Calculated properties

Within r²SCAN, Sr$_2$ScCrAsO$_3$ (No. 129) is found to have a B$_0$ of 89 GPa.